{"compound": "Ti3RhIr2", "space_group": "Cmmm", "system": "193Ir Mössbauer effect", "method": "r2SCAN", "average isomer shift relative to Ir metal [mm/s]": 1.42}
{"compound": "Mg2TiIr3", "space_group": "Cmmm", "system": "193Ir Mössbauer effect", "method": "r2SCAN", "average isomer shift relative to Ir metal [mm/s]": 0.36}
{"compound": "Zr3Ir7Si4", "space_group": "C2/m", "system": "193Ir Mössbauer effect", "method": "r2SCAN", "average isomer shift relative to Ir metal [mm/s]": 0.15}
{"compound": "W5Ir6Pt", "space_group": "Immm", "system": "193Ir Mössbauer spectrum", "method": "r2SCAN", "average isomer shift relative to Ir metal [mm/s]": 0.60}